First-principles data

Q: What does DFT (r2SCAN) give for HfPd₉Sb₂ in P4/mmm, no. 123?
A: The σ_abs/V for a small spherical nanoparticle in water at λ = 400–700 nm is 13 μm²/μm³ and the σ_abs/V for a small spherical nanoparticle in water at λ = 700–1350 nm is 4.4 μm²/μm³.

Task: estimate the DFT (r2SCAN) result for Ta4AlB10 in P6/mmm.
Answer: σ_abs/V for a small spherical nanoparticle in water at λ = 400–700 nm 16 μm²/μm³ and σ_abs/V for a small spherical nanoparticle in water at λ = 700–1350 nm 3.6 μm²/μm³

Q: What does DFT (r2SCAN) give for La₂MgNi in P4/mmm, no. 123?
A: The σ_abs/V for a small spherical nanoparticle in water at λ = 400–700 nm is 19 μm²/μm³ and the σ_abs/V for a small spherical nanoparticle in water at λ = 700–1350 nm is 6.0 μm²/μm³.

Task: estimate the DFT (r2SCAN) result for Ni₂B (dinickel boride) in P1̄, no. 2.
Answer: σ_abs/V for a small spherical nanoparticle in water at λ = 400–700 nm 17 μm²/μm³ and σ_abs/V for a small spherical nanoparticle in water at λ = 700–1350 nm 5.3 μm²/μm³

Q: What does DFT (r2SCAN) give for Zr₂NiCu₃Si₄ in P4̄m2, no. 115?
A: The σ_abs/V for a small spherical nanoparticle in water at λ = 400–700 nm is 13 μm²/μm³ and the σ_abs/V for a small spherical nanoparticle in water at λ = 700–1350 nm is 4.8 μm²/μm³.

Task: estimate the DFT (r2SCAN) result for Sc₂Rh₅B₂As in P4/mbm, no. 127.
Answer: σ_abs/V for a small spherical nanoparticle in water at λ = 400–700 nm 12 μm²/μm³ and σ_abs/V for a small spherical nanoparticle in water at λ = 700–1350 nm 4.8 μm²/μm³

Task: estimate the DFT (r2SCAN) result for TiPd₂Pt₅ in Pbam, no. 55.
Answer: σ_abs/V for a small spherical nanoparticle in water at λ = 400–700 nm 9.5 μm²/μm³ and σ_abs/V for a small spherical nanoparticle in water at λ = 700–1350 nm 2.4 μm²/μm³

Q: What does DFT (r2SCAN) give for MgCoB₄ in Pbam, no. 55?
A: The σ_abs/V for a small spherical nanoparticle in water at λ = 400–700 nm is 12 μm²/μm³ and the σ_abs/V for a small spherical nanoparticle in water at λ = 700–1350 nm is 4.3 μm²/μm³.